Calculated properties

Within r2SCAN meta-GGA, La$_{13}$Gd$_3$O$_{24}$ [C2, no. 5] (300 K) is found to have a κ$_{lat}$ (a axis) of 5.8 W/m·K, a κ$_L$,b of 6.0 W/m·K and a lattice thermal conductivity along [001] of 6.0 W/m·K.

Within r²SCAN+U, LiMoO2 [R-3m] (at 300 K) is found to have a κ$_{lat}$ (a axis) of 8.0 W/m·K, a κ$_L$,b of 8.0 W/m·K and a lattice thermal conductivity along [001] of 4.3 W/m·K.

SrCaMgSbAs [Cmc2$_1$, no. 36] (600 K) was studied in r²SCAN+rVV10, where its phonon thermal conductivity equals 1.2 W/m·K, its κ$_{lat}$ without phonon-isotope scattering equals 1.2 W/m·K, its lattice thermal conductivity at a grain size of 100 nm equals 0.94 W/m·K, its phononic thermal diffusivity equals 0.80 mm²/s, its constant-volume volumetric heat capacity ρc_v equals 1.44 MJ/(m³ K) and its heat-capacity-weighted anharmonic phonon linewidth as a percentage of frequency equals 3.4.

Ti$_3$V$_2$O$_9$ [C2/c, no. 15] (600 K) was studied in r²SCAN+U, where its phonon thermal conductivity equals 3.7 W/m·K, its κ$_{lat}$ without phonon-isotope scattering equals 3.7 W/m·K, its lattice thermal conductivity at a grain size of 100 nm equals 3.2 W/m·K, its phononic thermal diffusivity equals 0.99 mm²/s, its constant-volume volumetric heat capacity ρc_v equals 3.68 MJ/(m³ K) and its heat-capacity-weighted anharmonic phonon linewidth as a percentage of frequency equals 5.6.

Within r²SCAN+rVV10, MnNb$_2$S$_6$ [C2/m, no. 12] (300 K) is found to have a κ$_{lat}$ (a axis) of 3.0 W/m·K, a κ$_L$,b of 29 W/m·K and a lattice thermal conductivity along [001] of 13 W/m·K.

BeAl$_2$SiN$_4$ [I-42m, no. 121] (300 K) was studied in r2SCAN meta-GGA, where its phonon thermal conductivity equals 110 W/m·K, its κ$_{lat}$ without phonon-isotope scattering equals 110 W/m·K, its lattice thermal conductivity at a grain size of 100 nm equals 48 W/m·K, its phononic thermal diffusivity equals 44 mm²/s, its constant-volume volumetric heat capacity ρc_v equals 2.47 MJ/(m³ K) and its heat-capacity-weighted anharmonic phonon linewidth as a percentage of frequency equals 0.25.

BiCoRuO$_6$ [P312, no. 149] (300 K) was studied in r²SCAN+U (remark: metallic, and in good metals electrons carry most of the heat; the lattice part leaves out scattering by electrons, so may be too high), where its phonon thermal conductivity equals 4.9 W/m·K, its κ$_{lat}$ without phonon-isotope scattering equals 4.9 W/m·K, its lattice thermal conductivity at a grain size of 100 nm equals 3.8 W/m·K, its phononic thermal diffusivity equals 1.8 mm²/s, its constant-volume volumetric heat capacity ρc_v equals 2.72 MJ/(m³ K) and its heat-capacity-weighted anharmonic phonon linewidth as a percentage of frequency equals 1.7.

MgRuO$_4$ [P2/c, no. 13] (300 K) was studied in r2SCAN meta-GGA, where its κ$_{lat}$ (a axis) equals 6.5 W/m·K, its κ$_L$,b equals 5.6 W/m·K and its lattice thermal conductivity along [001] equals 13 W/m·K.

Sr3P2 [Ia-3] (at 600 K) was studied in r²SCAN+rVV10, where its phonon thermal conductivity equals 1.5 W/m·K, its κ$_{lat}$ without phonon-isotope scattering equals 1.6 W/m·K, its lattice thermal conductivity at a grain size of 100 nm equals 1.1 W/m·K, its phononic thermal diffusivity equals 1.3 mm²/s, its constant-volume volumetric heat capacity ρc_v equals 1.15 MJ/(m³ K) and its heat-capacity-weighted anharmonic phonon linewidth as a percentage of frequency equals 3.0.

Within r2SCAN meta-GGA, WRh$_3$ [P6$_3$/mmc, no. 194] (600 K) (remark: metallic, and in good metals electrons carry most of the heat; by r2SCAN, their part is 34 W/(m K) at 300 K; the lattice part leaves out scattering by electrons, so may be too high) is found to have a κ$_{lat}$ (a axis) of 5.6 W/m·K, a κ$_L$,b of 5.6 W/m·K and a lattice thermal conductivity along [001] of 9.4 W/m·K.

Within r²SCAN+rVV10, Sr$_2$CuO$_2$Br$_2$ [I4/mmm, no. 139] (600 K) is found to have a phonon thermal conductivity of 2.0 W/m·K, a κ$_{lat}$ without phonon-isotope scattering of 2.0 W/m·K, a lattice thermal conductivity at a grain size of 100 nm of 1.7 W/m·K, a phononic thermal diffusivity of 0.94 mm²/s, a constant-volume volumetric heat capacity ρc_v of 2.08 MJ/(m³ K) and a heat-capacity-weighted anharmonic phonon linewidth as a percentage of frequency of 5.9.

Within r2SCAN meta-GGA, CuNb$_2$O$_6$ [C2, no. 5] (300 K) is found to have a phonon thermal conductivity of 2.2 W/m·K, a κ$_{lat}$ without phonon-isotope scattering of 2.2 W/m·K, a lattice thermal conductivity at a grain size of 100 nm of 2.0 W/m·K, a phononic thermal diffusivity of 0.76 mm²/s, a constant-volume volumetric heat capacity ρc_v of 2.88 MJ/(m³ K) and a heat-capacity-weighted anharmonic phonon linewidth as a percentage of frequency of 4.9.